First-principles data

According to rigid-ion Morse (force field), Sr2ZrTiO6 [I4/m] has a unit-cell volume of 262.0 Å³ and a number of atoms in the cell of 20.
At the SevenNet-l3i5 (machine-learned potential) level, YScInN3 [Imm2] shows a unit-cell volume (12 atoms) of 158.3 Å³.
At the DFT (PBEsol) level, Ba3Lu2S6 [I4/mmm] shows a unit-cell volume of 620.6 Å³, a number of atoms in the cell of 22 and a volume per atom of 28.21 Å³.
According to HSE06 hybrid DFT, Sn4Pb2STe5 [P3m1] has a unit-cell volume of 377.6 Å³, a number of atoms in the cell of 12 and a volume per atom of 31.47 Å³.
According to r2SCAN+rVV10, MnGeSe4 [C2/m] has a unit-cell volume (12 atoms) of 262.4 Å³.
According to r2SCAN meta-GGA, Y3Pt6Al5 [Immm] has a unit-cell volume (28 atoms) of 505.1 Å³.
According to DFT (PBEsol), V2W3 [C2/m] has a unit-cell volume (Z = 2) of 146.5 Å³ and a volume per atom of 14.65 Å³.
According to r2SCAN+rVV10, Y4AuTe2Se [P2/m] has a unit-cell volume of 216.5 Å³ and a number of atoms in the cell of 8.
According to PET-OMat-S (machine-learned potential), RuCoNi3Al5 [Amm2] has a unit-cell volume of 245.8 Å³ and a number of atoms in the cell of 20.
According to r2SCAN+D3(BJ), BiSb3S2Te4 [Pm] has a unit-cell volume of 306.5 Å³, a number of formula units Z of 1 and a volume per atom of 30.65 Å³.
According to DFT-LDA, RuNiSi4 [P4/mmm] has a unit-cell volume of 81.68 Å³, a number of formula units Z of 1 and a volume per atom of 13.61 Å³.
At the optB88-vdW level, Mg2YFe2 [I4/mmm] shows a unit-cell volume of 189.0 Å³ and a number of formula units Z of 2.
According to r2SCAN+rVV10, CsLiMn2As2 [Pmmn] has a unit-cell volume of 278.0 Å³, a number of atoms in the cell of 12 and a volume per atom of 23.17 Å³.
According to BLYP, Co2HfSi2 [I4/mmm] has a unit-cell volume (10 atoms) of 138.9 Å³.
At the SCAN+rVV10 level, stannite Cu2CdSiTe4 [I-42m] shows a unit-cell volume (Z = 2) of 436.6 Å³.
At the vdW-DF3-opt1 level, BaPbBr [R-3m] shows a unit-cell volume (hexagonal axes) of 660.5 Å³ and a number of atoms in the cell of 18.